{"compound": "DyRh2Si2", "space_group": "I4/mmm", "method": "r²SCAN", "resistivity ρa at T = 300 K [μΩ·cm]": 25, "electrical resistivity along the c axis at 300 K [μΩ·cm]": 12}
{"compound": "CoPtNi₂Al₄", "space_group": "I4mm, no. 107", "method": "GGA-PBEsol", "average volume per atom [A^3/atom]": 12.3}